Formula  Symmetry  Case  Theory  Phonon thermal conductivity in the a direction inside one 100 nm grain [W/mK]  b-axis κph within one 100 nm crystallite [W/mK]  Intragrain lattice thermal conductivity along c for a grain size of 100 nm [W/mK]
indium vanadium oxide InVO4  Pnc2  for T = 600 K  DFT (r2SCAN)  3.3  2.4  1.8